MnFrP4O12 (space group P2_1, no. 4) was studied in r2SCAN+U, where its Mn-site μ_spin magnitude (incl. SOC) equals 3.36 Bohr magnetons and its total spin moment (SOC included) equals 4.00 μB per formula unit.
Pt9CuGa2 (space group P4/mmm) was studied in r²SCAN, where its ratio of absorption cross-section to particle volume for a small sphere suspended in water at wavelengths of 400 to 700 nm equals 12 μm²/μm³ and its ratio of absorption cross-section to particle volume for a small sphere suspended in water at wavelengths of 700 to 1350 nm equals 4.6 μm²/μm³.
Pd3ScY6 (space group Cmc2_1, no. 36) was studied in r²SCAN, where its magnetic moment at the Sc site equals -0.03 Bohr magnetons.
LaAtBr (space group Cmcm, no. 63) was studied in r2SCAN+rVV10, where its atomic volume equals 35.5 Å3/atom.
Zr2NiPdCu2In2 (space group P-4m2) was studied in r²SCAN, where its enthalpy of formation equals -0.46 eV/atom.
tetragonal CsAuCl3 perovskite (space group I4/mmm) was studied in r2SCAN+rVV10, where its largest phonon frequency in the Brillouin zone equals 340 1/cm, its highest zone-center longitudinal optical phonon frequency equals 340 1/cm, its centroid of the phonon DOS equals 126 1/cm, its Debye temperature θD from the average phonon frequency equals 241 K, its widest gap in the phonon density of states equals 75 1/cm and its zero-point energy (ZPE) equals 23.4 meV atom⁻¹.
Within r²SCAN, RuCoScGe (space group F-43m, no. 216) is found to have an unscreened Drude plasma energy of 1.52 eV, an energy of the lowest-lying plasmon of 17.25 eV, an absorptance averaged over the solar spectrum in the opaque limit of 48 %, a luminous transmittance of a 10 nm thick film of 25 % and a mean imaginary dielectric constant ε₂ due to interband transitions at wavelengths of 800 to 2500 nm of 25.
Within r²SCAN, Al2Ga3Sc (space group Cmmm, no. 65) (remark: metallic, and in good metals electrons carry most of the heat) is found to have a B/G of 2.50, a longitudinal sound velocity vL of 4.99 km s⁻¹, a transverse elastic wave velocity vt of 2.55 km s⁻¹, a Debye velocity of 2.85 km s⁻¹, a characteristic Debye temperature Θ of 331 K and a κph,min of 0.85 W m-1 K-1.